Calculated properties

iron(IV) fluoride (No. 43) / r2SCAN+U / magnetisation 0.00 T / lead of parallel spins over the best other order -9.5 meV per magnetic atom
O5ScTiY (No. 55) / DFT (r2SCAN) / volume 12 Å³ per atom
As2Sc3Te (No. 139) / PBEsol + SOC / highest phonon energy 35 meV
alpha-beryllium monoxide, electrons / PBEsol on HSE06 bands / drift mobility at 300 K 450 cm²/(V s) / weighted mobility at 300 K 200 cm²/(V s) / diffusion coefficient at 300 K 12 cm²/s / momentum relaxation time at 300 K 150 fs / acoustic branches share of resistance to nearest 5 percent 50 / conductivity mass at 300 K 0.59 m_e